| crystal | space group | method | result |
|---|---|---|---|
| Al6Ti2Ta | C222, #21 | r²SCAN | unit-cell volume (18 atoms) 298.9 Å³ |
| Sn4CdSe5 | I4/mmm, #139 | HSE12s | unit-cell volume 534.7 Å³; number of formula units Z 2; volume per atom 26.73 Å³ |
| Cu2PbSe2Te | Imm2 | GGA-PBEsol | unit-cell volume (Z = 2) 303.0 Å³; volume per atom 25.25 Å³ |
| Mg4SSe2Te | I-42m, #121 | MACE-MPA-0 (machine-learned potential) | unit-cell volume 443.4 Å³; number of formula units Z 2 |
| Sr2SbO6P | P21, #4 | r²SCAN | unit-cell volume (20 atoms) 321.6 Å³; volume per atom 16.08 Å³ |
| PtSn2SSe5 | Cm, #8 | rev-vdW-DF2 | unit-cell volume (Z = 2) 446.0 Å³ |
| Mg16Sr7NaO24 | Cm, #8 | PBE0 | unit-cell volume (Z = 2) 1167 Å³ |
| Bi2K2RbFr3 | P3m1, #156 | GGA-PBEsol | unit-cell volume 413.7 Å³; number of formula units Z 1 |
| Cu4Hg2SiGeS8 | Amm2 | r²SCAN | unit-cell volume 625.8 Å³; number of formula units Z 2 |
| NbTi6CN6 | P63/mmc, #194 | r²SCAN | unit-cell volume 272.7 Å³; number of formula units Z 2 |
| ZrNiF6 | Fm-3m, #225 | GGA-PBEsol | unit-cell volume (32 atoms) 505.9 Å³ |
| Mg2SSe | Pmmn, #59 | r²SCAN | unit-cell volume 151.5 Å³; number of formula units Z 2 |
| CsCl-type PbLi | - | PET-OMAD-S (machine-learned potential) | unit-cell volume 43.20 Å³; number of atoms in the cell 2 |
| Al7Au3La | R-3c, #167 | r²SCAN | unit-cell volume (hexagonal axes) 1222 Å³; number of formula units Z 6 |
| BeCdS2 | Pna21, #33 | HSE06 | unit-cell volume (Z = 4) 304.8 Å³; volume per atom 19.05 Å³ |
| CeLiS2 | R-3m, #166 | HSE06 | unit-cell volume (hexagonal axes) 269.8 Å³; number of atoms in the cell 12; volume per atom 22.48 Å³ |
| AuRuV2 | I4/mmm, #139 | r²SCAN | unit-cell volume 113.6 Å³; number of atoms in the cell 8 |
| In4AlAsSb4 | R3m | HISS | unit-cell volume (hexagonal axes) 958.1 Å³; number of formula units Z 3 |
| A15 Ta3Si | - | BLYP | unit-cell volume 140.3 Å³; number of atoms in the cell 8; volume per atom 17.54 Å³ |
| Pd2Ni | Immm, #71 | r²SCAN | unit-cell volume (6 atoms) 82.08 Å³; volume per atom 13.68 Å³ |
| InS | R3m, #160 | MACE-MPA-0+D3(BJ) (machine-learned potential) | unit-cell volume (hexagonal axes, Z = 6) 323.6 Å³ |
| Nb2BiKO6 | P4/mmm, #123 | PET-MAD-S 1.6 (machine-learned potential) | unit-cell volume 130.1 Å³; number of atoms in the cell 10; volume per atom 13.01 Å³ |
| Ta2CrRbO7 | Pmc21, #26 | PBE+U | unit-cell volume (Z = 2) 310.6 Å³; volume per atom 14.12 Å³ |
| Pt4Sn7Sb6 | R3 | GGA-PBE | unit-cell volume (hexagonal axes, Z = 3) 1309 Å³ |